First-principles data

Within r2SCAN+U, monoclinic lanthanum magnesium manganese oxide (La$_2$MgMnO$_6$) in C2/m is found to have a T$_{ord}$ (mean field) of 12 K and an asymptotic Curie temperature of -20 K.
hexagonal VCu$_2$ intermetallic in P6/mmm was studied in r2SCAN (remark: The state that began with all its spins parallel has lost its moments, and lies 60 meV per spin above this order in r2SCAN, which is far less than parallel spins do in the model. So its spins don't follow the model, and none of these values can be relied on), where its T$_{ord}$ (mean field) equals 1040 K, its asymptotic Curie temperature equals -1620 K and its width of the magnon spectrum equals 571 meV.
tetragonal Ti$_4$NbMn$_5$ intermetallic in P4/mmm was studied in r2SCAN, where its T$_{ord}$ (mean field) equals 989 K and its asymptotic Curie temperature equals 956 K.
Within r2SCAN+U, monoclinic CdFe(SO$_4$)$_2$ in C2/m is found to have a T$_{ord}$ (mean field) of 5.4 K and an asymptotic Curie temperature of -4.4 K.